Calculated properties

| crystal | space group | system | functional | remark | result |
|---|---|---|---|---|---|
| delta-WN | - | - | LDA | - | DOS within ~0.2 eV of EF 0.475 states/eV per atom; average Fermi velocity 7.539 10⁵ m/s |
| B1 Ga1 Ti1 | P-6m2 | -1% biaxial strain in the (0001) plane | HSE06 | - | DOS within ~0.2 eV of EF 0.102 states/eV per atom; strain energy 3.601 meV atom⁻¹; direction-averaged in-plane stress σip (positive for tension) -4.879 GPa |
| B1 Cr2 | I4/mcm | +2% biaxial strain in the (001) plane | r2SCAN+rVV10 | - | DOS within ~0.2 eV of EF 0.808 states/eV per atom; strain energy 12.88 meV atom⁻¹; direction-averaged in-plane stress σip (positive for tension) 10.58 GPa |
| ZnSnH6 | R-3 | - | PBEsol | - | DOS within ~0.2 eV of EF 0.127 states/eV per atom |
| Sb4GaN4As | I-4m2 | on the lattice of In4GaN4As | r2SCAN | doubtful | DOS within ~0.2 eV of EF 0.396 states/eV per atom |
| HfTiAu2 | C2/m | - | HSE06 | - | DOS within ~0.2 eV of EF 0.324 states/eV per atom; spin polarization near EF -3.61 %; maximum site-projected spin moment 1.306 μ_B |
| Cu4 Mg1 Sc1 | F-43m | on the lattice of MgYCu4 | WC | - | DOS within ~0.2 eV of EF 0.538 states/eV per atom |
| Ga2 Rh1 Ru1 | P4/mmm | on the lattice of RuRhAl2 | HSE06 | - | DOS within ~0.2 eV of EF 0.194 states/eV per atom; average Fermi velocity 10.90 10⁵ m/s |
| Ni2 Si4 V1 Zr1 | P4mm | - | BLYP | - | DOS within ~0.2 eV of EF 0.704 states/eV per atom; spin polarization near EF 0.60 %; maximum site-projected spin moment 0.187 μ_B |
| Mo1 Zr8 | I4/mmm | - | vdW-DF-C09 | - | DOS within ~0.2 eV of EF 1.491 states/eV per atom |
| trigonal BaSi2 | P-3m1 | - | LDA | - | DOS within ~0.2 eV of EF 0.358 states/eV per atom; average Fermi velocity 5.956 10⁵ m/s |
| C1 Cr4 Cu2 N1 | Pmm2 | +0.75% uniaxial strain along [001] | PBEsol | doubtful | DOS within ~0.2 eV of EF 0.738 states/eV per atom; spin polarization near EF -1.86 %; maximum site-projected spin moment 0.733 μ_B; strain energy 0.698 meV atom⁻¹; uniaxial stress (+ tensile, − compressive) 2.792 GPa |
| C1 Hf1 Ru3 | Pm-3m | +1.6% biaxial strain in the (110) plane, other dimensions held | OFR2 | - | DOS within ~0.2 eV of EF 0.303 states/eV per atom; strain energy 13.40 meV atom⁻¹; direction-averaged in-plane stress σip (positive for tension) 10.00 GPa |
| As1 Cu1 Se1 Si1 | R3m | - | r2SCAN | - | DOS within ~0.2 eV of EF 0.065 states/eV per atom |
| Al | - | thin film exposing the (10-11) face, about 11 Å thick, with Co for the outermost Al | HSE06 | - | DOS within ~0.2 eV of EF 0.323 states/eV per atom |
| Sc2Si3 | Fdd2 | - | N12-SX | - | DOS within ~0.2 eV of EF 0.218 states/eV per atom |